r²SCAN predicts that TiNiSi-type ScRuSi has a density of 6.04 g/cm³, a ΔE vs. competing phases of 32 meV/atom, an E_coh per atom of 5.93 eV/atom and a D(EF) of 0.81 per eV per atom.

r²SCAN gives orthorhombic BaTiSe3 [Pna21, No. 33] a density of 5.31 g/cm³, a ΔE vs. competing phases of 3 meV/atom, an E_coh per atom of 4.62 eV/atom and a D(EF) of 0.04 per eV per atom.

PBE gives Li4(PO4)Br [P4/nmm] a density of 2.86 g/cm³, a ΔE vs. competing phases of 179 meV/atom and an E_coh per atom of 4.44 eV/atom.

Measurements on LiH4BO4 (Pbca) find a density of 1.79 g/cm³. r2SCAN+rVV10 predicts that monoclinic LiH4BO4 [P2, No. 3] has a density of 1.96 g/cm³ and an E_coh per atom of 4.53 eV/atom.

PBE predicts that RbWF7 [P63mc] has a density of 2.65 g/cm³, a ΔE vs. competing phases of 17 meV/atom and an E_coh per atom of 4.70 eV/atom.

r²SCAN gives rhombohedral Sc3TaC2 [R-3m, No. 166] a density of 5.77 g/cm³, a ΔE vs. competing phases of 54 meV/atom, an E_coh per atom of 6.44 eV/atom and a D(EF) of 0.66 per eV per atom.

Experimentally, FeO (wüstite, Fm-3m) has a density of 5.7 g/cm³. r2SCAN+U gives FeO [I-4m2] a density of 4.83 g/cm³ and a ΔE vs. competing phases of 79 meV/atom.

Experiment gives CrB2 (P6/mmm) a density of 5.2 g/cm³ (ceramic, bulk density). r²SCAN gives rhombohedral CrB2 [R-3m, No. 166] (without spin polarization) a density of 5.26 g/cm³, an E_coh per atom of 5.63 eV/atom and a D(EF) of 0.356 per eV per atom.

r²SCAN predicts that MnCu4In [P63mc] has a density of 8.55 g/cm³, a ΔE vs. competing phases of -15 meV/atom, an E_coh per atom of 3.60 eV/atom and a D(EF) of 0.27 per eV per atom.

Experimentally, FeSe (P63/mmc) has a density of 6.7 g/cm³ (hexagonal, 298 K). Experimentally, FeSe (P4/nmm) has a cohesive energy of 707 kJ/mol, or 3.66 eV per atom (heats of formation). r²SCAN gives hexagonal FeSe [P63/mmc] a density of 6.33 g/cm³, an E_coh per atom of 3.86 eV/atom and a D(EF) of 0.642 per eV per atom.

r²SCAN predicts that KNb2Se4 [Pmm2] has a density of 4.97 g/cm³, a ΔE vs. competing phases of -47 meV/atom, an E_coh per atom of 4.62 eV/atom and a D(EF) of 0.38 per eV per atom.

r²SCAN predicts that NaPb7S8 [P4/mmm] has a density of 6.98 g/cm³, a ΔE vs. competing phases of 9 meV/atom, an E_coh per atom of 3.48 eV/atom and a D(EF) of 0.33 per eV per atom.